| Crystal | Symmetry | Case | Method | Remark | Result |
|---|---|---|---|---|---|
| ZrV5P3 | P21/m | - | r2SCAN meta-GGA | - | mean Bader effective charge Q_B of Zr 1.57 e; mean Bader effective charge Q_B of V 0.77 e; mean Bader effective charge Q_B of P -1.81 e |
| K2CePa2Se6 | C2/m | - | r2SCAN+rVV10 | - | computed band gap with SOC 0.00 eV |
| NiSi3/a-HfSiO4 stack | - | - | r2SCAN with HSE06 band edges | a learned potential made the glass; doubtful | p-type SBH 4.47 eV |
| BaSeF | C2/m | - | r2SCAN+rVV10 shifted to the HSE06 gap | - | long-wavelength limit of the optical refractive index n_∞ 2.02; electronic dielectric constant 4.07; real refractive index (589 nm) 2.08; birefringence in the long-wavelength limit 0.232; Δn(589 nm) 0.260; Abbe value 20 |
| Li2U2ZrS6 | C2/m | - | r2SCAN meta-GGA | - | volume magnetization μ_0M 0.28 T; Fermi-level spin polarization 100 % |
| Li2CaTa2O7 | Cmcm | p-type transport | r2SCAN with spin–orbit coupling | The holes are so heavy that they may hop rather than move in bands, which the calculation assumes | Seebeck coefficient (1e+18 cm⁻³ doping, 900 K) 885 μV/K; Seebeck coefficient (1e+19 cm⁻³ doping, 900 K) 687 μV/K; Seebeck coefficient (1e+20 cm⁻³ doping, 900 K) 489 μV/K; Seebeck coefficient (1e+21 cm⁻³ doping, 900 K) 292 μV/K |
| Sc3TiRu4 | R-3m | - | r2SCAN meta-GGA | - | stiffness coefficient c11 257 GPa; stiffness coefficient c12 117 GPa; stiffness coefficient c13 133 GPa; stiffness coefficient c33 239 GPa; stiffness coefficient c44 87.0 GPa; stiffness coefficient c14 23.1 GPa |
| ZrSiO4 (100) [I41/amd] on top of BaTiSi3O9 (0001) [P-6c2] | - | - | r2SCAN+rVV10 with HSE06 band edges | - | VBM of ZrSiO4 relative to BaTiSi3O9 -1.06 eV; CBM of ZrSiO4 relative to BaTiSi3O9 0.36 eV |
| Ca2MgSi2S7 | P-421m | - | DD-PBE0 | - | computed smallest direct gap 4.792 eV; median photon energy of the optical transitions 8.423 eV |
| BaAg2SiTe3S | Cm | electrons | r2SCAN with spin–orbit coupling | The undoped crystal's own electrons and holes change the coefficient by 10 μV/K or more up to 10¹⁸ per cm³ at 900 K, and the second set's often at heavier doping and lower temperature too. Those values hang on the gap, and on giving electrons and holes the same relaxation time. r2SCAN usually makes a gap too narrow. HSE06 gives these bands a gap of 1.28 eV | max. power factor/τ (T = 300 K) 5.3 ×10¹⁰ W/(m K² s); max. power factor/τ (T = 600 K) 17 ×10¹⁰ W/(m K² s); max. power factor/τ (T = 900 K) 30 ×10¹⁰ W/(m K² s) |
| Tb3Zn11 | Immm | - | r2SCAN meta-GGA | - | mean Bader effective charge Q_B of Tb 1.49 e; mean Bader effective charge Q_B of Zn -0.41 e |
| Li (100) [Im-3m]/Nb3Si (100) [P42/n] | - | - | r2SCAN+rVV10 | - | separation work 1.99 J m⁻²; minimum atom–atom distance between film and substrate 2.43 Å; junction contact potential -0.568 eV |